Ti₅Cd₃ in Cmmm was studied in r2SCAN+SOC, where its unit cell volume (Z = 2) equals 289.3 Å³.

LiSbS in P2₁/m was studied in vdW-DF2, where its unit cell volume (Z = 2) equals 154.9 Å³.

Cs₃RbTe₂ in P-4m2 was studied in r²SCAN, where its unit cell volume (6 atoms) equals 348.9 Å³ and its volume per atom equals 58.16 Å³.

Within PBEsol, TiTaNbC3 in P-3m1 is found to have a unit cell volume (12 atoms) of 127.8 Å³.

Within PET-OMat-S (machine-learned potential), NaLi₂CuZrSe₄ in P-42m is found to have a unit cell volume (Z = 1) of 240.4 Å³.

Y₅Ru₂Rh in I4/mcm was studied in r²SCAN, where its unit cell volume (Z = 4) equals 759.0 Å³.

Within r²SCAN, HfAu₅Al in P4/mmm is found to have a unit cell volume (Z = 1) of 128.0 Å³.

ZrCu in P4/nmm was studied in r²SCAN, where its unit cell volume (4 atoms) equals 69.28 Å³.

Ir3RuCu2 in P4mm was studied in SevenNet-l3i5 (machine-learned potential), where its unit cell volume equals 83.18 Å³ and its number of formula units Z equals 1.

Within MACE-MPA-0 (machine-learned potential), Rb₂RuO₂Cl₄ in I4/mmm is found to have a unit cell volume (Z = 2) of 547.3 Å³.

Within PBEsol, Nb₂Al in I4/mcm is found to have a unit cell volume of 204.2 Å³, a number of formula units Z of 4 and a volume per atom of 17.02 Å³.

TiTeF₈ in Pbca was studied in r2SCAN+rVV10, where its unit cell volume (Z = 8) equals 1114 Å³ and its volume per atom equals 13.92 Å³.

Within r²SCAN, NaNbMoO₆ in Pc is found to have a unit cell volume of 229.7 Å³ and a number of atoms in the cell of 18.

Within EAM (force field), NiCu in Cmmm is found to have a unit cell volume (4 atoms) of 47.70 Å³.

Mg₄Te₃S in Amm2 was studied in r²SCAN, where its unit cell volume equals 508.6 Å³ and its number of atoms in the cell equals 16.

Within PBEsol, Hf₃SnO₈ in P2 is found to have a unit cell volume (Z = 1) of 144.1 Å³.

Within r²SCAN, Ba5Hf4S13 in I4/mmm is found to have a unit cell volume (44 atoms) of 1127 Å³ and a volume per atom of 25.62 Å³.

Si₃C in P3m1 was studied in SCAN, where its unit cell volume equals 58.63 Å³ and its number of formula units Z equals 1.

BaCaCuAl in R3m was studied in SOGGA11, where its unit cell volume (hexagonal axes, Z = 3) equals 465.6 Å³ and its volume per atom equals 38.80 Å³.

Sc₂AgZn in Pmma was studied in MACE-MPA-0 (machine-learned potential), where its unit cell volume (Z = 2) equals 156.9 Å³ and its volume per atom equals 19.61 Å³.

Within PBEsol, bcc Fe in Im-3m is found to have a unit cell volume (2 atoms) of 21.66 Å³ and a volume per atom of 10.83 Å³.

NaRhF₆ in R-3 was studied in PBEsol, where its unit cell volume (hexagonal axes) equals 368.1 Å³ and its number of formula units Z equals 3.

Within LDA, InS (indium monosulfide) in Pnnm (remark: doubtful: it relaxed to a cell whose proportions differ from the given one's by over 8%) is found to have a unit cell volume (8 atoms) of 177.6 Å³ and a volume per atom of 22.20 Å³.

Within PBE+U, NaAgNiO2 in Cmc21 is found to have a unit cell volume of 248.6 Å³ and a number of formula units Z of 4.